Calculated properties

Compound; Symmetry; System; Method; Remark; Result
D019 WCo3; P63/mmc; (10-10) plane strained biaxially by +3%; HSE06; doubtful: the cell isn't fully relaxed; "D(E) averaged from about 0.2 eV below to about 0.2 eV above E_F 0.349 states/eV per atom; spin polarisation in the vicinity of the Fermi level 25.25 %; maximum local spin moment 2.108 μB; E_strained − E_unstrained -163.1 meV atom⁻¹; average in-plane stress (tensile positive) -10.27 GPa"
NbMoAg2Al4; P-4m2; -; r²SCAN+SOC; -; D(E) averaged from about 0.2 eV below to about 0.2 eV above E_F 0.559 states/eV per atom
Sc2ZrIn; P4/mmm; -; MS0; -; "D(E) averaged from about 0.2 eV below to about 0.2 eV above E_F 0.838 states/eV per atom; mean Fermi speed 3.290 10⁵ m/s"
tin monocarbide; R-3m; -; r2SCAN; -; D(E) averaged from about 0.2 eV below to about 0.2 eV above E_F 0.086 states/eV per atom
Pb2Ge3C; Cm; on the lattice of Sn2Ge3C; LDA; -; D(E) averaged from about 0.2 eV below to about 0.2 eV above E_F 0.115 states/eV per atom
NbW3; P42/mmc; -; optB88-vdW; -; D(E) averaged from about 0.2 eV below to about 0.2 eV above E_F 0.696 states/eV per atom
WV2CrN4; Cmmm; -; optPBE-vdW; -; "D(E) averaged from about 0.2 eV below to about 0.2 eV above E_F 0.805 states/eV per atom; spin polarisation in the vicinity of the Fermi level 40.30 %; maximum local spin moment 2.529 μB"
cadmium monoxide; Fm-3m; (001) plane strained biaxially by -1.2%; PBEsol; -; "D(E) averaged from about 0.2 eV below to about 0.2 eV above E_F 0.174 states/eV per atom; mean Fermi speed 2.322 10⁵ m/s; E_strained − E_unstrained 2.788 meV atom⁻¹; average in-plane stress (tensile positive) -2.849 GPa"
Tl4S5Te; I4/m; -; MS1; -; D(E) averaged from about 0.2 eV below to about 0.2 eV above E_F 0.422 states/eV per atom
BeCu2GeSe4; I-42m; -; WC; -; D(E) averaged from about 0.2 eV below to about 0.2 eV above E_F 0.090 states/eV per atom
BaYCu2Pb2; P-3m1; -; HSE06; -; D(E) averaged from about 0.2 eV below to about 0.2 eV above E_F 0.354 states/eV per atom
CaMgNiGa2; P4/mmm; at 6 GPa; LAK; -; D(E) averaged from about 0.2 eV below to about 0.2 eV above E_F 0.426 states/eV per atom